Computed values

Task: estimate the r²SCAN result for the (Sr_Hf + Sr_Hf) complex in ordered Hf₀.₅Zr₀.₅O₂ in Pc (an ordered alloy) (remark: Sr_Hf–Sr_Hf(-4) can rearrange into a lower defect).
Answer: association energy for Sr_Hf⁻² + Sr_Hf⁻² ⇌ (Sr_Hf-Sr_Hf)⁻⁴ (energy cost of separating the pair) -0.72 eV

Task: estimate the HSE result for the (F_O + N_O) complex in sinoite (Si₂N₂O) (remark: F_O–N_O(-2) has rearranged away from the named sites).
Answer: association energy for F_O⁻¹ + N_O⁻¹ ⇌ (F_O-N_O)⁻² (energy cost of separating the pair) -0.41 eV